Compound  Space group  Method  Result
ZrHfNi2Ge4  P4mm  r2SCAN+rVV10  unit cell volume 126.4 Å³; number of atoms in the cell 8; volume per atom 15.81 Å³
Ni5Al3Si5  R3m  r²SCAN  unit cell volume (hexagonal axes) 496.5 Å³; number of atoms in the cell 39; volume per atom 12.73 Å³
K2PdF5  P4/mmm, tetragonal  r²SCAN  unit cell volume 141.9 Å³; number of atoms in the cell 8
TiNbGeSi3  C222, orthorhombic  r2SCAN+D3(BJ)-ATM  unit cell volume 348.6 Å³; number of formula units Z 4